First-principles data

Task: estimate the MACE-MPA-0 (machine-learned potential) result for NbNiB (P-62m).
Answer: lowest optical phonon frequency at Γ (imaginary shown as negative) 126.8 1/cm